1. half-Heusler MgLiP: r²SCAN cell volume 214.8 Å³, number of formula units Z 4
2. Nb4MoN5 (space group P-6m2): mBEEF cell volume 105.5 Å³, number of atoms in the cell 10, volume per atom 10.55 Å³
3. Mg2CdZnO4 (space group I-42m): r²SCAN cell volume 204.8 Å³, number of atoms in the cell 16, volume per atom 12.80 Å³
4. ReZr8 (space group C2/m): r²SCAN cell volume (18 atoms) 397.6 Å³, volume per atom 22.09 Å³
5. PdBa4H2F6 (space group I4/mmm): r2SCAN+rVV10 cell volume (26 atoms) 490.1 Å³
6. AgAuCaGe2 (space group I-4m2): r²SCAN cell volume 203.3 Å³, number of atoms in the cell 10
7. ZrLi4S4 (space group I-42m): PET-OMAD-S+D3(BJ) (machine-learned potential) cell volume 358.3 Å³, number of atoms in the cell 18, volume per atom 19.90 Å³
8. WAs (space group Cmcm): HSE06 cell volume 375.2 Å³, number of atoms in the cell 24
9. Pb4Sr2Te5S (space group C2/m): MACE-MPA-0 (machine-learned potential) cell volume 835.1 Å³, number of atoms in the cell 24
10. Na3Ge3TaSi2O14 (space group P321): r²SCAN cell volume (23 atoms) 287.0 Å³
11. MnAu5Ag4 (space group P2/m): r2SCAN+rVV10 (remark: not the ground state) cell volume (10 atoms) 169.2 Å³, volume per atom 16.92 Å³
12. Mo2Ni3Si (space group P63/mmc): r²SCAN cell volume 144.4 Å³, number of atoms in the cell 12, volume per atom 12.03 Å³